First-principles data

| Compound | Symmetry | Theory | Remark | Result | expt. |
|---|---|---|---|---|---|
| LiPtH$_2$ | P4/mmm | r²SCAN, harmonic | - | r2SCAN-calculated lowest optical vibrational frequency at Γ (minus sign for imaginary modes) 230 1/cm; max. phonon frequency at q = 0 (r2SCAN, without NAC) 1573 1/cm; lowest cell-doubling phonon frequency (r2SCAN, negative if imaginary) 62 1/cm; max. imag. phonon freq. (r2SCAN, listed as negative, 0 if none) 0 1/cm; r²SCAN maximum phonon frequency ω$_{max}$ 1828 1/cm; average phonon frequency (r2SCAN) 560 1/cm | - |
| BiTaO$_4$ (bismuth orthotantalate) | P2/c | DFT (r2SCAN) | - | static ε$_r$ 49.0 | BiTaO4 (phase not stated): static permittivity = 43.5 (ceramic, at microwave frequency) |
| Mg$_3$STe$_2$ | I$\bar{4}$m2 | DFT (LDA) | - | electron band mass 0.20 mₑ | - |
| Cs$_3$NiO$_2$(O$_2$)$_2$ | C2/c | r²SCAN+U | the magnetic order is undecided | maximum on-site magnetic moment 0.78 Bohr magnetons; saturation magnetic polarisation J$_s$ 0.10 T; energy advantage of parallel spin alignment over the best alternative arrangement -7 meV per magnetic atom | - |